Calculated properties

In3BP4 (space group #215); PBEsol; unit cell volume (Z = 1) 169.4 Å³
LiAlP2S6 (space group #15); HSE06+D3; unit cell volume 826.7 Å³; number of formula units Z 4
Ge3S4Te2 (space group #164); r2SCAN+rVV10; cell volume V 199.1 Å³; number of formula units Z 1
GaAl6As7 (space group #119); r²SCAN; volume of the conventional unit cell (Z = 2) 640.3 Å³
Fe2BC3 (space group #42); HSE12s (remark: doubtful: it relaxed to a cell whose proportions differ from the given one's by over 8%); cell volume V (48 atoms) 418.3 Å³
Ba2MgB2O6 (space group #12); r2SCAN+D3(BJ)-ATM; unit cell volume (22 atoms) 271.1 Å³
pentavanadium trisilicide (V5Si3) (space group #140); r²SCAN; unit cell volume (Z = 4) 412.2 Å³; volume per atom 12.88 Å³
GaAlAs2 (space group #156); PBEsol; unit cell volume 91.97 Å³; number of atoms in the cell 4
NbTc2Ge (space group #194); r²SCAN; unit cell volume (8 atoms) 129.2 Å³
Al2NP (space group #25); r²SCAN; unit cell volume (Z = 3) 176.2 Å³; volume per atom 14.68 Å³
SrPr2Al2O7 (space group #139); r²SCAN; cell volume V (24 atoms) 284.6 Å³
In6GaSb7 (space group #146); PBEsol; volume of the unit cell (hexagonal axes, Z = 3) 1416 Å³
AuAlS2 (space group #194); PBEsol+D3; unit cell volume 149.2 Å³; number of atoms in the cell 8
GeWO5 (space group #38); PET-OMat-S (machine-learned potential); unit-cell volume (14 atoms) 182.3 Å³
In2Al4PAs5 (space group P3m1); PBEsol; volume of the conventional unit cell (Z = 1) 231.4 Å³
yttrium scandate (YScO3) (space group #156); SevenNet-0 (machine-learned potential); conventional cell volume (Z = 1) 63.48 Å³; volume per atom 12.70 Å³